First-principles data

crystal	symmetry	theory	result
MoW<sub>5</sub>	C2/m	HSEsol	unit cell volume 185.9 Å³; number of atoms in the cell 12; volume per atom 15.49 Å³
Cs<sub>2</sub>Bi<sub>2</sub>O<sub>5</sub>	Imma	DFT-r2SCAN	unit-cell volume (Z = 4) 684.0 Å³